{"compound": "Sr₂Zn₃Ge", "space_group": "No. 25", "method": "DFT-r2SCAN", "CIELAB lightness L*": 76, "CIELAB a* (+ red, − green)": -6, "b* value": 17, "CIELAB chroma C*": 18}
{"compound": "Ba₂Pt₄GeAs₃", "space_group": "No. 115", "method": "DFT-r2SCAN", "CIELAB lightness L*": 73, "CIELAB a* (+ red, − green)": 0.00, "b* value": 11, "CIELAB chroma C*": 11}
{"compound": "TiVCo₂", "space_group": "No. 123", "method": "DFT-r2SCAN", "CIELAB lightness L*": 78, "CIELAB a* (+ red, − green)": -1, "b* value": -3, "CIELAB chroma C*": 3}
{"compound": "Mg₂GaSi", "space_group": "No. 38", "method": "DFT-r2SCAN", "CIELAB lightness L*": 77, "CIELAB a* (+ red, − green)": -4, "b* value": -10, "CIELAB chroma C*": 11}
{"compound": "Ba₂Pd₄Bi₃Sb", "space_group": "No. 115", "method": "r²SCAN+rVV10", "CIELAB lightness L*": 69, "CIELAB a* (+ red, − green)": 18, "b* value": 8, "CIELAB chroma C*": 19}
{"compound": "vanadium diarsenide", "space_group": "No. 12", "method": "DFT-r2SCAN", "CIELAB lightness L*": 78, "CIELAB a* (+ red, − green)": -1, "b* value": -1, "CIELAB chroma C*": 1}
{"compound": "Ca₂Mg₃Zn₃Ge₃", "space_group": "No. 189", "method": "DFT-r2SCAN", "CIELAB lightness L*": 75, "CIELAB a* (+ red, − green)": 0.00, "b* value": -9, "CIELAB chroma C*": 9}
{"compound": "CaNiSb", "space_group": "No. 109", "method": "DFT-r2SCAN", "CIELAB lightness L*": 74, "CIELAB a* (+ red, − green)": 2, "b* value": 14, "CIELAB chroma C*": 14}
{"compound": "ZrTa₅", "space_group": "No. 65", "method": "DFT-r2SCAN", "CIELAB lightness L*": 71, "CIELAB a* (+ red, − green)": 17, "b* value": 3, "CIELAB chroma C*": 18}
{"compound": "LaRh₄Cu", "space_group": "No. 187", "method": "DFT-r2SCAN", "CIELAB lightness L*": 84, "CIELAB a* (+ red, − green)": 0.00, "b* value": 3, "CIELAB chroma C*": 3}
{"compound": "Ba₂MgAu₃Al₄", "space_group": "No. 115", "method": "DFT-r2SCAN", "CIELAB lightness L*": 80, "CIELAB a* (+ red, − green)": -2, "b* value": 7, "CIELAB chroma C*": 7}
{"compound": "Ba₃Zn₉Ga₂", "space_group": "No. 71", "method": "DFT-r2SCAN", "CIELAB lightness L*": 80, "CIELAB a* (+ red, − green)": 0.00, "b* value": 5, "CIELAB chroma C*": 5}
{"compound": "CuTe2Se2", "space_group": "C2/c", "method": "r²SCAN+rVV10", "CIELAB lightness L*": 76, "CIELAB a* (+ red, − green)": 0.00, "b* value": -2, "CIELAB chroma C*": 2}
{"compound": "LaIrAl₄Si₂", "space_group": "No. 123", "method": "DFT-r2SCAN", "CIELAB lightness L*": 78, "CIELAB a* (+ red, − green)": 0.00, "b* value": 4, "CIELAB chroma C*": 4}
{"compound": "BaLa₂Pt₉", "space_group": "No. 166", "method": "DFT-r2SCAN", "CIELAB lightness L*": 80, "CIELAB a* (+ red, − green)": 0.00, "b* value": 4, "CIELAB chroma C*": 4}
{"compound": "Y₂AgIn₂", "space_group": "No. 38", "method": "DFT-r2SCAN", "CIELAB lightness L*": 74, "CIELAB a* (+ red, − green)": 3, "b* value": 2, "CIELAB chroma C*": 3}
{"compound": "HfTi₃C₂", "space_group": "No. 164", "method": "DFT-r2SCAN", "CIELAB lightness L*": 67, "CIELAB a* (+ red, − green)": 4, "b* value": -4, "CIELAB chroma C*": 6}
{"compound": "AgGa5Al4", "space_group": "C2/m", "method": "DFT-r2SCAN", "CIELAB lightness L*": 91, "CIELAB a* (+ red, − green)": 0.00, "b* value": -1, "CIELAB chroma C*": 1}
{"compound": "NbAuGaAl", "space_group": "No. 47", "method": "DFT-r2SCAN", "CIELAB lightness L*": 74, "CIELAB a* (+ red, − green)": -1, "b* value": 2, "CIELAB chroma C*": 2}
{"compound": "Ag₂Zn₃Ga₂", "space_group": "No. 12", "method": "DFT-r2SCAN", "CIELAB lightness L*": 92, "CIELAB a* (+ red, − green)": 0.00, "b* value": 2, "CIELAB chroma C*": 2}
{"compound": "ZrNbCu₂Ge₄", "space_group": "No. 99", "method": "DFT-r2SCAN", "CIELAB lightness L*": 79, "CIELAB a* (+ red, − green)": 2, "b* value": 3, "CIELAB chroma C*": 3}
{"compound": "Pd₃AgAu₃", "space_group": "No. 176", "method": "DFT-r2SCAN", "CIELAB lightness L*": 81, "CIELAB a* (+ red, − green)": 0.00, "b* value": 4, "CIELAB chroma C*": 4}
{"compound": "Y₃TiGa₁₂", "space_group": "No. 123", "method": "DFT-r2SCAN", "CIELAB lightness L*": 85, "CIELAB a* (+ red, − green)": 0.00, "b* value": 0.00, "CIELAB chroma C*": 0.00}
{"compound": "LaYCu₃", "space_group": "No. 63", "method": "DFT-r2SCAN", "CIELAB lightness L*": 82, "CIELAB a* (+ red, − green)": 4, "b* value": 17, "CIELAB chroma C*": 18}
{"compound": "Ta2NbB4", "space_group": "Immm", "method": "DFT-r2SCAN", "CIELAB lightness L*": 76, "CIELAB a* (+ red, − green)": 2, "b* value": 1, "CIELAB chroma C*": 3}
{"compound": "Y2InSn", "space_group": "P21/m", "method": "DFT-r2SCAN", "CIELAB lightness L*": 71, "CIELAB a* (+ red, − green)": 0.00, "b* value": 0.00, "CIELAB chroma C*": 0.00}
{"compound": "YB", "space_group": "No. 166", "method": "r²SCAN+rVV10", "CIELAB lightness L*": 71, "CIELAB a* (+ red, − green)": 1, "b* value": 14, "CIELAB chroma C*": 14}
{"compound": "Sc₄Ru₂Zn", "space_group": "No. 166", "method": "DFT-r2SCAN", "CIELAB lightness L*": 79, "CIELAB a* (+ red, − green)": 1, "b* value": 5, "CIELAB chroma C*": 5}
{"compound": "V₄N₃", "space_group": "No. 139", "method": "DFT-r2SCAN", "CIELAB lightness L*": 83, "CIELAB a* (+ red, − green)": -1, "b* value": 3, "CIELAB chroma C*": 4}
{"compound": "InTa2Se4", "space_group": "Imm2", "method": "r²SCAN+rVV10", "CIELAB lightness L*": 64, "CIELAB a* (+ red, − green)": 2, "b* value": -8, "CIELAB chroma C*": 9}
{"compound": "ScCoBi", "space_group": "F-43m", "method": "DFT-r2SCAN", "CIELAB lightness L*": 71, "CIELAB a* (+ red, − green)": 1, "b* value": -2, "CIELAB chroma C*": 2}
{"compound": "BaNi₄Si₁₂", "space_group": "No. 204", "method": "DFT-r2SCAN", "CIELAB lightness L*": 80, "CIELAB a* (+ red, − green)": 3, "b* value": -3, "CIELAB chroma C*": 4}